With r2SCAN, we obtain for Cu11Ba4Te8S2 (space group #6) a unit cell volume of 591.8 Å³ and a number of formula units Z of 1.
With r2SCAN, we obtain for ordered Cs2CaMg0.5Zn0.5As2 (space group #121) a unit cell volume (24 atoms) of 796.5 Å³.